r2SCAN meta-GGA predicts that ZrCuSn (space group Pnma) has a calculated E_g of 0.00 eV. HSE06 hybrid DFT predicts that tetrasodium orthosilicate (Na₄SiO₄) (space group P1̄) has a calculated E_g of 5.04 eV. HISS predicts that Fe₂Ir₄Pt₃ (space group C2/m) (at the lattice parameters of Fe₂Ir₄Ni₃) has a calculated E_g of 0.00 eV. r2SCAN+rVV10 predicts that Ti₅Co₄Cu (101) (space group P4/mmm) (11.5 Å thick layer) (remark: doubtful) has a calculated E_g of 0.00 eV. HSE06 hybrid DFT gives Ba₂CuNiGe₆ (space group Amm2) (under an applied pressure of 8 GPa) a calculated E_g of 0.00 eV. HSE06 hybrid DFT gives Cd3Hg2Se5 (space group R3m) (-0.5% biaxial strain in the (10-10) plane) a calculated E_g of 0.67 eV. HSE06 hybrid DFT gives Zn5Te4Se (space group P3m1) a calculated E_g of 1.51 eV. r2SCAN meta-GGA predicts that AgScSi2O6 (space group C2/c) has a calculated E_g of 3.49 eV.